Calculated properties

Formula & Symmetry & System & lab value & Theory & Calculated band gap [eV] \\
\hline
SrRhAl4 & Pmma & - & - & DFT (r2SCAN) & 0.00 \\
In2RhLi & Fm-3m, cubic & - & - & DFT (r2SCAN) & 0.00 \\
Co7Rh & Fm-3m, cubic & on the lattice of RhCu7 & - & hybrid DFT (HSE06) & 0.00 \\
MoNi3 & Pmmm & - & - & hybrid DFT (HSE06) & 0.00 \\
CoSb2S2O4F12 & P-1, triclinic & - & - & hybrid DFT (HSE06) & 4.38 \\
VWS2Se2 & P-6m2, hexagonal & - & - & DFT (r2SCAN) & 0.00 \\
MgRb2I3Cl & Immm, orthorhombic & - & - & DFT (LDA) & 2.95 \\
SrO2 & I4/mmm, tetragonal & - & - & r2SCANh & 4.33 \\
rhombohedral Sn2K2O3 & - & - & - & hybrid DFT (HSE06) & 1.73 \\
Y4Ra3O9 & R32, rhombohedral & - & - & an optimally tuned hybrid with spin-orbit coupling & 5.11 \\
C10H18CuN2O8 & P2_1/c, monoclinic & - & - & hybrid DFT (HSE06) & 3.49 \\
γ-Li3PS4 & - & - & - & hybrid DFT (HSE06) & 3.93 \\
cinnabar (HgS) & P3221 & +2.25% shear strain between [0001] and [1-100] & unstrained HgS (hexagonal, P3121): band gap = 2.0 eV (300 K) & DFT (LDA) & 0.88 \\
Ca2SrBa6 & Fmmm, orthorhombic & - & - & DFT (r2SCAN) & 0.00 \\
Np3LaRb4S8 & R-3m, rhombohedral & - & - & hybrid DFT (HSE06) & 1.57 \\
C9H4N2O4Pb & P21/c & - & - & hybrid DFT (HSE06) & 4.05 \\